First-principles data

Within PET-OMAD-S (machine-learned potential), PdRh3 (No. 221) is found to have a mean linear thermal expansion coefficient at 300 K of 8.512 10⁻⁶/K, a mean Grüneisen parameter at 300 K of 2.396, a heat capacity at constant pressure at 300 K of 96.04 J/(mol K) and an entropy at 298.15 K of 126.84 J/(mol K).
KTiSe2 (No. 166) (double counting: fixed, kelvin: 600) was studied in PBEsol+DMFT at 600 K with a fixed double counting, where its magnetic ions' share of the states at the poorer edge of the gap by DMFT, taken as 0 if there is no gap or a wide band sets it equals 0.0 % and its electronic heat capacity coefficient by DMFT equals 18.8 mJ/(mol K²).
K2La2MnO5 (No. 160) was studied in PET-OMat, harmonic (on a structure that the potential relaxed and DFT didn't), where its ratio of the lowest phonon gap's upper edge to its lower (1 if there is no gap) by a learned potential equals 1, its zero-point energy by a learned potential equals 40.4 meV per atom, its vibrational entropy at 298 K by a learned potential equals 288 J/(mol K) and its harmonic heat capacity at 298 K by a learned potential equals 224 J/(mol K).
LiCuAl (No. 189) was studied in PBEsol, quasi-harmonic to first order, at constant pressure, where its heat capacity at constant pressure at 300 K by PBEsol equals 68.1 J/(mol K).